Q: What does rVV10 give for Mo3WReS9Te (Cm)?
A: The unit cell volume is 584.2 Å³, the number of formula units Z is 2 and the volume per atom is 19.47 Å³.

Q: What does GGA-PBEsol give for Ga2Se3 (R-3c)?
A: The unit cell volume (hexagonal axes, 30 atoms) is 639.9 Å³.